compound	symmetry	functional	result
CdCuO2	R3m	DFT (PBE)	volume of the conventional unit cell (hexagonal axes) 170.7 Å³; number of formula units Z 3
Ga<sub>7</sub>Zn<sub>2</sub>Ag<sub>2</sub>	C2/c	r2SCAN meta-GGA	volume of the conventional unit cell 797.3 Å³; number of formula units Z 4
NiFe<sub>4</sub>	C2/m	MACE-MPA-0 (machine-learned potential)	volume of the conventional unit cell (10 atoms) 117.9 Å³; volume per atom 11.79 Å³
ZrNbGe<sub>2</sub>O<sub>8</sub>	I-4m2	DFT (PBE)	volume of the conventional unit cell 288.0 Å³; number of formula units Z 2; volume per atom 12.00 Å³
Y4PdNi2Zn	R-3m	BEEF-vdW	volume of the conventional unit cell (hexagonal axes, 24 atoms) 506.5 Å³
NaBC	P-6m2	PET-OMAD-S (machine-learned potential)	volume of the conventional unit cell (Z = 1) 28.42 Å³
Ta3Cr2Mo4	P-3m1	HSE06 hybrid DFT	volume of the conventional unit cell 137.7 Å³; number of formula units Z 1; volume per atom 15.30 Å³
KNaTaNbO6	F-43m	DFT (PBE)	volume of the conventional unit cell (40 atoms) 513.0 Å³
Heusler SnTiPd<sub>2</sub>	-	DFT (PBEsol)	volume of the conventional unit cell 259.5 Å³; number of atoms in the cell 16; volume per atom 16.22 Å³
GaZnScO<sub>4</sub>	Imma	DFT (PBEsol)	volume of the conventional unit cell 309.6 Å³; number of atoms in the cell 28; volume per atom 11.06 Å³
Ba2AsI	R-3m	r2SCAN+rVV10	volume of the conventional unit cell (hexagonal axes) 495.0 Å³; number of formula units Z 3
RhY<sub>2</sub>Si	Amm2	rev-vdW-DF2	volume of the conventional unit cell 173.1 Å³; number of atoms in the cell 8
Ti<sub>2</sub>ZrPb<sub>3</sub>O<sub>9</sub>	Pmm2	vdW-DF-C09	volume of the conventional unit cell (Z = 1) 198.0 Å³
Al<sub>2</sub>CeSi<sub>2</sub>	P-3m1	r2SCAN meta-GGA	volume of the conventional unit cell (5 atoms) 106.2 Å³
Ga<sub>2</sub>CoCr	P2<sub>1</sub>/c	r2SCAN meta-GGA	volume of the conventional unit cell (16 atoms) 222.1 Å³; volume per atom 13.88 Å³
GaTiSbO6	P42nm	r2SCAN meta-GGA	volume of the conventional unit cell (Z = 2) 191.9 Å³
MgPtO<sub>2</sub>	R-3m	SevenNet-l3i5 (machine-learned potential)	volume of the conventional unit cell (hexagonal axes, 12 atoms) 141.5 Å³
Pd<sub>2</sub>GeS<sub>6</sub>	C2/m	r2SCAN+D3(BJ)	volume of the conventional unit cell 346.6 Å³; number of atoms in the cell 18
AuCa	Cmcm	r2SCAN meta-GGA	volume of the conventional unit cell (Z = 4) 201.2 Å³
Mo<sub>4</sub>V<sub>3</sub>	I4/mmm	MACE-MPA-0 (machine-learned potential)	volume of the conventional unit cell 206.4 Å³; number of atoms in the cell 14
KTaO3	Pm-3m	r2SCAN meta-GGA	volume of the conventional unit cell 63.55 Å³; number of formula units Z 1; volume per atom 12.71 Å³
AlWZrC	P6<sub>3</sub>mc	DFT (PBE)	volume of the conventional unit cell 120.5 Å³; number of atoms in the cell 8
SnSi<sub>5</sub>Ge<sub>5</sub>C	Cm	GFN1-xTB (tight binding)	volume of the conventional unit cell 512.6 Å³; number of formula units Z 2
Ni<sub>31</sub>Ca	I4/mmm	r2SCAN meta-GGA	volume of the conventional unit cell (64 atoms) 697.0 Å³